DFT results

According to r2SCAN meta-GGA, Cr1 La2 N6 Re1 [Fm3̄m] has a unit cell volume (Z = 4) of 469.6 Å³.

According to PET-OMat-S (machine-learned potential), Br1 N1 Sr2 [R3m] has a unit cell volume (hexagonal axes) of 301.0 Å³ and a number of formula units Z of 3.

At the r2SCAN meta-GGA level, rutile (TiO₂) shows a unit cell volume (Z = 2) of 62.41 Å³.

At the DFT (PBE) level, TiNiGeSi [Pm] shows a unit cell volume of 116.4 Å³ and a number of atoms in the cell of 8.

At the r2SCAN meta-GGA level, Hf3 Mn8 Mo1 [P1] shows a unit cell volume (12 atoms) of 182.8 Å³.

According to r2SCAN meta-GGA, Cs2 Cu1 O2 [I4/mmm] has a unit cell volume of 262.4 Å³ and a number of atoms in the cell of 10.

According to PET-MAD-S 1.6 (machine-learned potential), Ge2 Si1 [C2/m] has a unit cell volume of 262.4 Å³ and a number of formula units Z of 4.

At the DFT (PBEsol) level, GeTiO4 [P321] shows a unit cell volume of 232.8 Å³, a number of atoms in the cell of 12 and a volume per atom of 19.40 Å³.